Computed values

Calculations on monoclinic CuAgF3 in C2/c, #15 with r²SCAN yield a cell volume of 249.4 Å³ and a number of atoms in the cell of 20.
Calculations on orthorhombic VTi2O5 in Cmcm, #63 with r2SCAN+U yield a cell volume V of 370.9 Å³ and a number of atoms in the cell of 32.
Calculations on monoclinic AlY2ScN4 in P2/m, #10 with MACE-MPA-0 (machine-learned potential) yield a unit cell volume of 99.02 Å³ and a number of formula units Z of 1.
With HSEsol, we obtain for defect chalcopyrite Ga2CdS4 a unit cell volume (Z = 2) of 310.4 Å³.
Calculations on orthorhombic PtMg2Sc in Cmcm, #63 with r²SCAN yield a cell volume of 318.7 Å³, a number of atoms in the cell of 16 and a volume per atom of 19.92 Å³.
With PBEsol, we obtain for monoclinic LiO in C2/m, #12 a volume of the conventional unit cell of 70.61 Å³, a number of atoms in the cell of 8 and a volume per atom of 8.827 Å³.
With PBEsol, we obtain for tetragonal MnTiCa2O6 in P4/mmm, #123 (remark: not the ground state) a unit cell volume (10 atoms) of 108.3 Å³.
With r²SCAN, we obtain for Bi2Ga4O9 in Pbam a cell volume V of 390.9 Å³ and a number of atoms in the cell of 30.
Calculations on monoclinic Sr2GeO4 in P21/c, #14 with HSE06 yield a cell volume of 420.3 Å³ and a number of formula units Z of 4.
Calculations on AgInSnS4 in Imma with r²SCAN yield a unit cell volume (Z = 4) of 634.2 Å³.
With HSE06, we obtain for monoclinic GaPdCa in P21/c, #14 a unit-cell volume of 253.3 Å³ and a number of atoms in the cell of 12.
With rev-vdW-DF2, we obtain for orthorhombic WSSe in Imm2, #44 a unit cell volume of 467.8 Å³ and a number of formula units Z of 8.